First-principles data

We ran r²SCAN on double perovskite La2FeCrO6 (space group P21/c) and found that its conventional cell volume (Z = 2) is 239.0 Å³.